Computed values

Calculations on B19 MoIr [Pmma] with OFR2 yield a cell volume V (Z = 2) of 58.47 Å³ and a volume per atom of 14.62 Å³.
With DFT (PBEsol), we obtain for As2 Dy1 Pd2 [I4/mmm] a cell volume V of 179.7 Å³ and a number of atoms in the cell of 10.
With r²SCAN+U, we obtain for Au1 Cr1 F6 K2 [P-3m1] a cell volume V of 177.9 Å³ and a number of atoms in the cell of 10.
With DFT (PBEsol), we obtain for LiAgMoO4 [I-4] a cell volume V (14 atoms) of 215.4 Å³.